Simulation summary

- amorphous Si21.2O57.9Ca6.7Mg3.6Na8.1Li2.4: r2SCAN+rVV10 (remark: a learned potential made the glass) electronic dielectric constant 2.42, static dielectric constant 7.13